crystal, symmetry, case, method, remark, result
palladium silicide (Pd8Si), #139, (411) facet, DFT-r2SCAN, -, surface energy 1.5 J/m2
E-phase Al18Cr2Mg3(100) surface, -, terminated by 2 Al over 4 Al, DFT-r2SCAN, -, work function 4.3 eV
manganese cobalt germanide (Mn3Co4Ge), #139, +0.8% (100) biaxial strain, PET-OMat-S (machine-learned potential), -, volume 12 Å³/atom
"amorphous silicon phosphorus aluminum oxide (P/(Si+P+Al) = 0.25, Al/(Si+P+Al) = 0.16)", -, -, r2SCAN+rVV10, a learned potential made the glass, density 2.304 g/cm³; Young's modulus 62.860 GPa; mean coordination of the cations 4.042; mean bond length 1.620 Å; formation energy -2.821 eV/atom
C4O6, P21/c, -, HSE06+D3(BJ), -, mean electron effective mass 0.73 m_e
Sr-åkermanite (strontium magnesium disilicate), #113, free carriers (electrons), r2SCAN with spin–orbit coupling, -, highest power factor over relaxation time (300 K) 2.8 ×10¹⁰ W/(m K² s); highest power factor over relaxation time (600 K) 7.8 ×10¹⁰ W/(m K² s); highest power factor over relaxation time (900 K) 14 ×10¹⁰ W/(m K² s)
CaOHI, #12, -, r2SCAN+rVV10, -, quadrupole coupling size (O) 7.59 MHz; highest NQR line (O) 2.28 MHz; field gradient Vzz (H) 4.34 ×10²¹ V/m²; field gradient's asymmetry (H) 0.01; quadrupole coupling size (H) 0.300 MHz; highest NQR line (H) 0.226 MHz
Zr4ZnC2S, P-6m2, -, DFT-r2SCAN, -, interband ε2 (3 eV) 11; interband ε2 (5 eV) 7.9